Calculated properties

| Crystal | Symmetry | Method | min. optical phonon freq. at Γ (imag. as negative) [cm-1] |
|---|---|---|---|
| trigonal Sc2B | P-3m1 | r2SCAN+D3(BJ) | 196.1 |